Computed values

compound & symmetry & case & functional & remark & result \\
\hline
SrTiV2O8 & C2/m & holes & r2SCAN + spin-orbit coupling & - & Seebeck coefficient at room temperature and a carrier concentration of 1e+18 cm⁻³ 636 μV K⁻¹; Seebeck coefficient at room temperature and a carrier concentration of 1e+19 cm⁻³ 438 μV K⁻¹; Seebeck coefficient at room temperature and a carrier concentration of 1e+20 cm⁻³ 244 μV K⁻¹; Seebeck coefficient at room temperature and a carrier concentration of 1e+21 cm⁻³ 83 μV K⁻¹ \\
In$_2$Cu$_2$Te$_3$S & C2 & free holes & r2SCAN + spin-orbit coupling & The undoped crystal's own electrons and holes change the coefficient by 10 μV/K or more up to 10¹⁸ per cm³ at 600 K and up to 10¹⁹ at 900 K, and the second set's often at heavier doping and lower temperature too. Those values, of which some even have their sign reversed, hang on the gap, and on giving electrons and holes the same relaxation time. r2SCAN usually makes a gap too narrow. HSE06 gives these bands a gap of 0.85 eV & Seebeck coefficient at room temperature and a carrier concentration of 1e+18 cm⁻³ 453 μV K⁻¹; Seebeck coefficient at room temperature and a carrier concentration of 1e+19 cm⁻³ 267 μV K⁻¹; Seebeck coefficient at room temperature and a carrier concentration of 1e+20 cm⁻³ 119 μV K⁻¹; Seebeck coefficient at room temperature and a carrier concentration of 1e+21 cm⁻³ 46 μV K⁻¹ \\
InO & I4/mmm & mobile electrons & HSE06 + spin-orbit coupling & - & Seebeck coefficient at room temperature and a carrier concentration of 1e+18 cm⁻³ -284 μV K⁻¹; Seebeck coefficient at room temperature and a carrier concentration of 1e+19 cm⁻³ -114 μV K⁻¹; Seebeck coefficient at room temperature and a carrier concentration of 1e+20 cm⁻³ -29 μV K⁻¹ \\
4H-ZnS & P6$_3$mc & free holes & r2SCAN + spin-orbit coupling & - & Seebeck coefficient at room temperature and a carrier concentration of 1e+18 cm⁻³ 564 μV K⁻¹; Seebeck coefficient at room temperature and a carrier concentration of 1e+19 cm⁻³ 369 μV K⁻¹; Seebeck coefficient at room temperature and a carrier concentration of 1e+20 cm⁻³ 190 μV K⁻¹; Seebeck coefficient at room temperature and a carrier concentration of 1e+21 cm⁻³ 59 μV K⁻¹ \\
Sr$_3$P$_6$O$_6$N$_8$ & P$\bar{3}$ & free holes & HSE06 + spin-orbit coupling & - & Seebeck coefficient at room temperature and a carrier concentration of 1e+18 cm⁻³ 608 μV K⁻¹; Seebeck coefficient at room temperature and a carrier concentration of 1e+19 cm⁻³ 409 μV K⁻¹; Seebeck coefficient at room temperature and a carrier concentration of 1e+20 cm⁻³ 212 μV K⁻¹; Seebeck coefficient at room temperature and a carrier concentration of 1e+21 cm⁻³ 44 μV K⁻¹ \\
KYGeS4 & P21 & electrons & HSE06 + spin-orbit coupling & - & Seebeck coefficient at room temperature and a carrier concentration of 1e+18 cm⁻³ -595 μV K⁻¹; Seebeck coefficient at room temperature and a carrier concentration of 1e+19 cm⁻³ -397 μV K⁻¹; Seebeck coefficient at room temperature and a carrier concentration of 1e+20 cm⁻³ -209 μV K⁻¹; Seebeck coefficient at room temperature and a carrier concentration of 1e+21 cm⁻³ -62 μV K⁻¹ \\
LiBa2Si3 & Fddd & electrons & HSE06 + spin-orbit coupling & - & Seebeck coefficient at room temperature and a carrier concentration of 1e+18 cm⁻³ -564 μV K⁻¹; Seebeck coefficient at room temperature and a carrier concentration of 1e+19 cm⁻³ -374 μV K⁻¹; Seebeck coefficient at room temperature and a carrier concentration of 1e+20 cm⁻³ -190 μV K⁻¹; Seebeck coefficient at room temperature and a carrier concentration of 1e+21 cm⁻³ -55 μV K⁻¹ \\
C$_{12}$H$_6$N$_4$O$_2$Zn & Pc & free holes & HSE06 + spin-orbit coupling & - & Seebeck coefficient at room temperature and a carrier concentration of 1e+18 cm⁻³ 586 μV K⁻¹; Seebeck coefficient at room temperature and a carrier concentration of 1e+19 cm⁻³ 388 μV K⁻¹; Seebeck coefficient at room temperature and a carrier concentration of 1e+20 cm⁻³ 194 μV K⁻¹; Seebeck coefficient at room temperature and a carrier concentration of 1e+21 cm⁻³ 41 μV K⁻¹ \\
CdCN$_2$ & R$\bar{3}$m & free holes & r2SCAN + spin-orbit coupling & - & Seebeck coefficient at room temperature and a carrier concentration of 1e+18 cm⁻³ 714 μV K⁻¹; Seebeck coefficient at room temperature and a carrier concentration of 1e+19 cm⁻³ 516 μV K⁻¹; Seebeck coefficient at room temperature and a carrier concentration of 1e+20 cm⁻³ 319 μV K⁻¹; Seebeck coefficient at room temperature and a carrier concentration of 1e+21 cm⁻³ 131 μV K⁻¹ \\
CdCuAgSiTe$_4$ & I$\bar{4}$ & mobile electrons & r2SCAN + spin-orbit coupling & The undoped crystal's own electrons and holes change the coefficient by 10 μV/K or more up to 10¹⁸ per cm³ at 900 K, and the second set's often at heavier doping and lower temperature too. Those values hang on the gap, and on giving electrons and holes the same relaxation time. r2SCAN usually makes a gap too narrow. HSE06 gives these bands a gap of 0.96 eV & Seebeck coefficient at room temperature and a carrier concentration of 1e+18 cm⁻³ -221 μV K⁻¹; Seebeck coefficient at room temperature and a carrier concentration of 1e+19 cm⁻³ -130 μV K⁻¹; Seebeck coefficient at room temperature and a carrier concentration of 1e+20 cm⁻³ -62 μV K⁻¹ \\
MgC2 & P42/mnm & holes & r2SCAN + spin-orbit coupling & - & Seebeck coefficient at room temperature and a carrier concentration of 1e+18 cm⁻³ 682 μV K⁻¹; Seebeck coefficient at room temperature and a carrier concentration of 1e+19 cm⁻³ 485 μV K⁻¹; Seebeck coefficient at room temperature and a carrier concentration of 1e+20 cm⁻³ 293 μV K⁻¹; Seebeck coefficient at room temperature and a carrier concentration of 1e+21 cm⁻³ 141 μV K⁻¹ \\
TiAsO$_4$F & C2/c & mobile electrons & HSE06 + spin-orbit coupling & - & Seebeck coefficient at room temperature and a carrier concentration of 1e+18 cm⁻³ -670 μV K⁻¹; Seebeck coefficient at room temperature and a carrier concentration of 1e+19 cm⁻³ -473 μV K⁻¹; Seebeck coefficient at room temperature and a carrier concentration of 1e+20 cm⁻³ -283 μV K⁻¹; Seebeck coefficient at room temperature and a carrier concentration of 1e+21 cm⁻³ -122 μV K⁻¹ \\
SrSnP & P4/nmm & holes & HSE06 + spin-orbit coupling & - & Seebeck coefficient at room temperature and a carrier concentration of 1e+18 cm⁻³ -2 μV K⁻¹; Seebeck coefficient at room temperature and a carrier concentration of 1e+19 cm⁻³ -2 μV K⁻¹; Seebeck coefficient at room temperature and a carrier concentration of 1e+20 cm⁻³ -2 μV K⁻¹; Seebeck coefficient at room temperature and a carrier concentration of 1e+21 cm⁻³ -4 μV K⁻¹ \\
Al$_2$ZnTe$_4$ & I$\bar{4}$ & mobile electrons & r2SCAN + spin-orbit coupling & - & Seebeck coefficient at room temperature and a carrier concentration of 1e+18 cm⁻³ -391 μV K⁻¹; Seebeck coefficient at room temperature and a carrier concentration of 1e+19 cm⁻³ -211 μV K⁻¹; Seebeck coefficient at room temperature and a carrier concentration of 1e+20 cm⁻³ -112 μV K⁻¹; Seebeck coefficient at room temperature and a carrier concentration of 1e+21 cm⁻³ -44 μV K⁻¹ \\
Ti$_3$PbO$_7$ & P2$_1$/m & mobile electrons & HSE06 + spin-orbit coupling & - & Seebeck coefficient at room temperature and a carrier concentration of 1e+18 cm⁻³ -706 μV K⁻¹; Seebeck coefficient at room temperature and a carrier concentration of 1e+19 cm⁻³ -507 μV K⁻¹; Seebeck coefficient at room temperature and a carrier concentration of 1e+20 cm⁻³ -310 μV K⁻¹; Seebeck coefficient at room temperature and a carrier concentration of 1e+21 cm⁻³ -120 μV K⁻¹ \\
TiAl$_2$CaO$_6$ & C2/c & mobile electrons & HSE06 + spin-orbit coupling & The electrons are so heavy that they may hop rather than move in bands, which the calculation assumes & Seebeck coefficient at room temperature and a carrier concentration of 1e+18 cm⁻³ -763 μV K⁻¹; Seebeck coefficient at room temperature and a carrier concentration of 1e+19 cm⁻³ -564 μV K⁻¹; Seebeck coefficient at room temperature and a carrier concentration of 1e+20 cm⁻³ -368 μV K⁻¹; Seebeck coefficient at room temperature and a carrier concentration of 1e+21 cm⁻³ -183 μV K⁻¹ \\
HgCuAgSiSe$_4$ & I$\bar{4}$ & mobile electrons & r2SCAN + spin-orbit coupling & The undoped crystal's own electrons and holes change the coefficient by 10 μV/K or more up to 10¹⁸ per cm³ at 600 K and up to 10¹⁹ at 900 K, and the second set's often at heavier doping and lower temperature too. Those values hang on the gap, and on giving electrons and holes the same relaxation time. r2SCAN usually makes a gap too narrow. HSE06 gives these bands a gap of 0.80 eV & Seebeck coefficient at room temperature and a carrier concentration of 1e+18 cm⁻³ -147 μV K⁻¹; Seebeck coefficient at room temperature and a carrier concentration of 1e+19 cm⁻³ -58 μV K⁻¹; Seebeck coefficient at room temperature and a carrier concentration of 1e+20 cm⁻³ -51 μV K⁻¹ \\
marcasite-type RuSb$_2$ & - & mobile electrons & HSE06 + spin-orbit coupling & - & Seebeck coefficient at room temperature and a carrier concentration of 1e+18 cm⁻³ -507 μV K⁻¹; Seebeck coefficient at room temperature and a carrier concentration of 1e+19 cm⁻³ -311 μV K⁻¹; Seebeck coefficient at room temperature and a carrier concentration of 1e+20 cm⁻³ -134 μV K⁻¹; Seebeck coefficient at room temperature and a carrier concentration of 1e+21 cm⁻³ -36 μV K⁻¹ \\
NaDyS2 & R-3m & holes & r2SCAN + spin-orbit coupling & - & Seebeck coefficient at room temperature and a carrier concentration of 1e+18 cm⁻³ 528 μV K⁻¹; Seebeck coefficient at room temperature and a carrier concentration of 1e+19 cm⁻³ 336 μV K⁻¹; Seebeck coefficient at room temperature and a carrier concentration of 1e+20 cm⁻³ 184 μV K⁻¹; Seebeck coefficient at room temperature and a carrier concentration of 1e+21 cm⁻³ 90 μV K⁻¹ \\
Na$_2$SiO$_2$(OH)$_2$·4H$_2$O & P$\bar{1}$ & mobile electrons & HSE06 + spin-orbit coupling & - & Seebeck coefficient at room temperature and a carrier concentration of 1e+18 cm⁻³ -410 μV K⁻¹; Seebeck coefficient at room temperature and a carrier concentration of 1e+19 cm⁻³ -219 μV K⁻¹; Seebeck coefficient at room temperature and a carrier concentration of 1e+20 cm⁻³ -71 μV K⁻¹ \\
K$_2$PtC$_6$N$_6$ & P$\bar{3}$1m & free holes & HSE06 + spin-orbit coupling & The holes are so heavy that they may hop rather than move in bands, which the calculation assumes & Seebeck coefficient at room temperature and a carrier concentration of 1e+18 cm⁻³ 746 μV K⁻¹; Seebeck coefficient at room temperature and a carrier concentration of 1e+19 cm⁻³ 548 μV K⁻¹; Seebeck coefficient at room temperature and a carrier concentration of 1e+20 cm⁻³ 348 μV K⁻¹; Seebeck coefficient at room temperature and a carrier concentration of 1e+21 cm⁻³ 141 μV K⁻¹ \\
Ta$_2$Sr$_4$O$_9$ & P6$_3$/m & mobile electrons & r2SCAN + spin-orbit coupling & - & Seebeck coefficient at room temperature and a carrier concentration of 1e+18 cm⁻³ -510 μV K⁻¹; Seebeck coefficient at room temperature and a carrier concentration of 1e+19 cm⁻³ -314 μV K⁻¹; Seebeck coefficient at room temperature and a carrier concentration of 1e+20 cm⁻³ -140 μV K⁻¹; Seebeck coefficient at room temperature and a carrier concentration of 1e+21 cm⁻³ -50 μV K⁻¹ \\
SnCu$_2$O$_3$ & Imm2 & free holes & r2SCAN + spin-orbit coupling & The undoped crystal's own electrons and holes change the coefficient by 10 μV/K or more up to 10²¹ per cm³ at 300 K, up to 10²¹ at 600 K and up to 10²¹ at 900 K, and the second set's often at heavier doping and lower temperature too. Those values, of which some even have their sign reversed, hang on the overlap, and on giving electrons and holes the same relaxation time. r2SCAN can close a real gap. HSE06 gives these bands no gap & Seebeck coefficient at room temperature and a carrier concentration of 1e+18 cm⁻³ -14 μV K⁻¹; Seebeck coefficient at room temperature and a carrier concentration of 1e+19 cm⁻³ -13 μV K⁻¹; Seebeck coefficient at room temperature and a carrier concentration of 1e+20 cm⁻³ -6 μV K⁻¹; Seebeck coefficient at room temperature and a carrier concentration of 1e+21 cm⁻³ 48 μV K⁻¹ \\
ZnMoO4 & P-1 & electrons & r2SCAN + spin-orbit coupling & The electrons are so heavy that they may hop rather than move in bands, which the calculation assumes & Seebeck coefficient at room temperature and a carrier concentration of 1e+18 cm⁻³ -672 μV K⁻¹; Seebeck coefficient at room temperature and a carrier concentration of 1e+19 cm⁻³ -474 μV K⁻¹; Seebeck coefficient at room temperature and a carrier concentration of 1e+20 cm⁻³ -278 μV K⁻¹; Seebeck coefficient at room temperature and a carrier concentration of 1e+21 cm⁻³ -93 μV K⁻¹ \\